| Formula | Symmetry | System | Functional | Remark | Result | experiment |
|---|---|---|---|---|---|---|
| thallium neodymium sulfide (TlNdS2) | R-3m, #166 | Tl vacancy (V(Tl)) | r²SCAN+rVV10 with HSE06 band edges | 4f levels left out | trap level Et − Ev (1-/0) 0.01 eV; trap depth Ec − Et (1-/0) 2.15 eV | - |
| LuCu5 intermetallic | F-43m, #216 | (111) slab, terminated by Cu over Cu and Lu | DFT-r2SCAN | - | electron work function 4.43 eV | - |
| Li2CdSiS4 | Pmn21 | Ni on Li's site | r²SCAN with HSE06 band edges | further charges may be stable | zero-phonon line energy E_ZPL for capture of an electron by the defect with charge +1 1.98 eV; reorganization energy for electron capture by the q = +1 defect 0.36 eV; mean energy of the phonons coupled to electron capture by a center of charge +1 41 meV; Huang–Rhys factor S (lower bound, electron capture, q = +1) 8.7; classical nonradiative multiphonon (NMP) barrier for electron capture in charge state +1 1.86 eV; peak photon energy emitted if electron capture by the +1 charge state is radiative 1.63 eV | - |
| RhPd5In6 intermetallic | Cmmm, #65 | - | DFT-r2SCAN | - | In 5p electron count per atom (filled states) 2.1; EF-referenced center of mass of the occupied In 5p partial DOS -3.95 eV | - |
| sodium yttrium molybdenum oxide (Na3Y2MoO6) | C2/m, #12 | - | r²SCAN+U | - | ΔE_hull 22 meV/atom; theoretical density 4.64 g/cm³ | - |
| ScZrPd2 | Cmcm | - | DFT-r2SCAN | - | density of states at the Fermi level 0.71 per eV per atom | - |
| Na3GaI4 | I4/mmm | +1.5% uniaxial strain along [110] | DFT-r2SCAN | - | volume per atom 34.4 Å³/atom | - |
| Hf2V3Ir | R-3m | - | DFT-r2SCAN | - | spectral reflectance R(λ) at 450 nm 57 %; spectral reflectance R(λ) at 550 nm 64 %; spectral reflectance R(λ) at 633 nm 67 %; spectral reflectance R(λ) at 650 nm 67 % | - |
| VSnCu13As2S16 | Cc, #9 | - | DFT-r2SCAN | - | principal component of the electric field gradient at the tin site 0.82 ×10²¹ V/m²; (Vxx − Vyy)/Vzz at the Sn site 0.64; principal component of the electric field gradient at the vanadium site 0.20 ×10²¹ V/m²; (Vxx − Vyy)/Vzz at the V site 0.28; abs(CQ) for V 0.253 MHz; highest V NQR frequency 0.054 MHz | - |
| TiV2Au intermetallic | F-43m, #216 | - | SevenNet-0 (machine-learned potential) | - | frequency of the lowest Γ-point optical mode (negative values denote imaginary frequencies) 69.92 cm^-1 | - |
| yttrium sulfate | R-3c, #167 | - | DFT-r2SCAN | - | theoretical bandgap 6.58 eV | - |
| Ga2Cu2Se3S | C2, #5 | substitutional Ni on the Cu site (Ni(Cu)) | r²SCAN with HSE06 band edges | - | trap level Et − Ev (0/1+) 0.69 eV; trap depth Ec − Et (0/1+) 0.85 eV; trap level Et − Ev (1-/0) 1.50 eV; trap depth Ec − Et (1-/0) 0.04 eV | - |
| Ni3PtAl4 intermetallic | R3, #146 | - | DFT-r2SCAN | - | 400–700 nm absorption cross section per volume of a sphere in water in the small-particle limit 12 μm²/μm³; 700–1350 nm absorption cross section per volume of a sphere in water in the small-particle limit 5.1 μm²/μm³ | - |
| Sr4RhPt intermetallic | C2/c, #15 | - | DFT-r2SCAN | - | theoretical band gap with SOC 0.00 eV | - |
| lanthanum nitride | Pmmn, #59 | - | DFT-r2SCAN | - | ΔHf -1.52 eV per atom | LaN (NaCl type, Fm-3m): formation enthalpy -72 kcal/mol |
| CoHPO4·H2O | R-3, #148 | - | r²SCAN+U | - | ΔE_hull 0.0 meV/atom; theoretical density 3.06 g/cm³ | - |